First-principles data

compound & space group & functional & remark & result \\
\hline
hexagonal Y$_3$Fe$_7$B$_2$ & P6$_3$/mmc & DFT (r2SCAN) & - & volume of the unit cell (Z = 2) 338.2 Å³; volume per atom 14.09 Å³ \\
monoclinic Nb$_3$Mo$_7$ & C2/m & DFT (r2SCAN) & - & volume of the unit cell (Z = 2) 325.0 Å³ \\
rhombohedral RbO$_3$Br & R3m & PET-OMAD-S (machine-learned potential) & - & cell volume V (hexagonal axes) 266.4 Å³; number of atoms in the cell 15 \\
monoclinic Ba$_3$Au$_4$Al$_2$ & C2/m & DFT (r2SCAN) & - & cell volume V (18 atoms) 504.0 Å³ \\
Y4AsC2Se & P2/m & DFT (LDA) & - & volume of the conventional unit cell (8 atoms) 151.1 Å³; volume per atom 18.89 Å³ \\
CoSeO4·H2O & C2/c & r2SCAN+rVV10 & - & conventional cell volume (Z = 4) 373.3 Å³ \\
SrZnInGa2 & Imm2 & DFT (PBEsol) & - & unit cell volume 216.8 Å³; number of atoms in the cell 10 \\
orthorhombic Mg$_3$RuPd$_2$InGa$_2$ & Amm2 & BEEF-vdW & - & conventional cell volume 318.8 Å³; number of formula units Z 2 \\
SnGe2SSeTe & Cm & hybrid DFT (HSE06) & doubtful: it relaxed to a cell whose proportions differ from the given one's by over 8% & conventional cell volume (24 atoms) 639.4 Å³ \\
tetragonal Ni$_2$PdPt$_3$ & P4/mmm & DFT (r2SCAN) & - & volume of the conventional unit cell (6 atoms) 82.80 Å³ \\
tetragonal CoCuAl$_4$ & P4/mmm & DFT (PBEsol) & - & unit-cell volume (6 atoms) 91.28 Å³ \\
orthorhombic MnMoN$_2$ & Pca2$_1$ & DFT (r2SCAN) & - & cell volume 169.1 Å³; number of atoms in the cell 16 \\